First-principles data

According to HSE06, triclinic ZnAuGaS3 (No. 1) has a smallest vertical energy difference, up to 5 eV, between the electron band and the next band near the conduction band edge in HSE06 of 1.27 eV.